| Compound | Space group | Functional | Unit cell volume [Å³] | Number of formula units Z |
|---|---|---|---|---|
| SnGe3S4 | Cmmm | PET-OMAD-S (machine-learned potential) | 322.5 | 2 |